{"compound": "Sr5N2SeS", "space_group": "Cm, monoclinic", "method": "PET-MAD-S 1.6 (machine-learned potential)", "cell volume [Å³]": 465.7, "number of atoms in the cell": 18}
{"compound": "1T-CrSe2", "method": "r²SCAN+rVV10", "cell volume (Z = 1) [Å³]": 60.78}